| crystal | symmetry | theory | result |
|---|---|---|---|
| LaHfNbO6 | P312, #149 | DFT (PBEsol) | cell volume V 126.2 Å³; number of formula units Z 1 |
| LiAgB2S4 | I-4 | HSE06 hybrid DFT | cell volume V 247.1 Å³; number of atoms in the cell 16 |
| Zn2Cu3Ge | R-3m, #166 | PET-OMat-S (machine-learned potential) | cell volume V (hexagonal axes) 249.9 Å³; number of atoms in the cell 18 |
| Sc3InN4 | I4/mmm | DFT (PBEsol) | cell volume V 184.9 Å³; number of formula units Z 2; volume per atom 11.56 Å³ |
| Ti3SiO4 | Imm2, #44 | DFT (PBEsol) | cell volume V (Z = 2) 163.3 Å³ |
| BaNiSb | P2_13, #198 | DFT (PBEsol) | cell volume V (12 atoms) 317.8 Å³ |
| β-tin | I4_1/amd, #141 | TM | cell volume V (4 atoms) 104.5 Å³ |
| PrMnCoGe2 | I-4m2 | r2SCAN meta-GGA | cell volume V (Z = 2) 179.5 Å³ |
| L12 LaSn3 | Pm-3m | DFT (PBEsol) | cell volume V 105.9 Å³; number of atoms in the cell 4 |
| MgBi2F8 | C2/m | DFT (PBEsol) | cell volume V 313.3 Å³; number of formula units Z 2; volume per atom 14.24 Å³ |
| Mn3Ru3In2C2 | P-4m2, #115 | MACE-MPA-0 (machine-learned potential) | cell volume V (10 atoms) 133.5 Å³ |
| AuAlSnTe4 | I-4 | r2SCAN meta-GGA | cell volume V 464.7 Å³; number of atoms in the cell 14 |
| CsKPdO2 | C2/m, #12 | r2SCAN meta-GGA | cell volume V 373.4 Å³; number of atoms in the cell 20; volume per atom 18.67 Å³ |
| Mo2Pd5Ir | Amm2, #38 | AM05 | cell volume V (16 atoms) 230.9 Å³ |
| MgCrTiS4 | Imma | r2SCAN meta-GGA | cell volume V (Z = 4) 544.9 Å³ |
| Zn4Se3Te | I-42m | r2SCAN meta-GGA | cell volume V 385.8 Å³; number of formula units Z 2 |
| TiTaC | R3m, #160 | SevenNet-0 (machine-learned potential) | cell volume V (hexagonal axes) 121.6 Å³; number of atoms in the cell 9 |
| CrMo2CN2 | P-6m2 | DFT (PBEsol) | cell volume V 56.03 Å³; number of formula units Z 1 |
| SrTiNF3 | Cmc2_1, #36 | r2SCAN+rVV10 | cell volume V 317.8 Å³; number of formula units Z 4 |
| Ca2AsP | P-6m2 | r2SCAN+rVV10 | cell volume V 200.2 Å³; number of formula units Z 2 |
| CsHgSbCl6 | P312, #149 | DFT (PBEsol) | cell volume V (Z = 1) 315.9 Å³ |
| YNbCoAu | Amm2 | r2SCAN meta-GGA | cell volume V (Z = 2) 150.2 Å³; volume per atom 18.78 Å³ |
| TiW | Amm2, #38 | r2SCAN meta-GGA | cell volume V 257.1 Å³; number of atoms in the cell 16; volume per atom 16.07 Å³ |
| Rb8SiGeO8 | P1, #1 | r2SCAN meta-GGA | cell volume V 371.5 Å³; number of formula units Z 1 |
| NiAuAl4 | P3m1, #156 | PET-OMat-S (machine-learned potential) | cell volume V (Z = 1) 92.18 Å³; volume per atom 15.36 Å³ |
| Zr3NbBe2B6 | P6/mmm | r2SCAN meta-GGA | cell volume V (12 atoms) 127.1 Å³ |
| TlBiF4 | P4/mmm, #123 | r2SCAN meta-GGA | cell volume V 105.5 Å³; number of atoms in the cell 6; volume per atom 17.59 Å³ |
| Tl2Co3ScF12 | C2/m, #12 | r2SCAN+U | cell volume V 578.5 Å³; number of atoms in the cell 36 |
| B1 strontium telluride | - | rev-vdW-DF2 | cell volume V (Z = 4) 299.2 Å³; volume per atom 37.40 Å³ |
| Ta2WTi | Fm-3m | HSE06 hybrid DFT | cell volume V 273.6 Å³; number of atoms in the cell 16; volume per atom 17.10 Å³ |
| In2PbCl6 | R3, #146 | PET-OMat-S (machine-learned potential) | cell volume V (hexagonal axes) 871.8 Å³; number of atoms in the cell 27 |
| cadmium metal | I4/mmm, #139 | rev-vdW-DF2 | cell volume V 45.04 Å³; number of atoms in the cell 2 |